DFT results

Q: What does PBEsol give for MgSi in Cmcm?
A: The volume of the unit cell is 147.7 Å³, the number of formula units Z is 4 and the volume per atom is 18.47 Å³.